First-principles data

Calculations on TiCrAs [No. 189] with DFT-r2SCAN yield a shear modulus of 74 GPa and a Young's modulus of 183 GPa.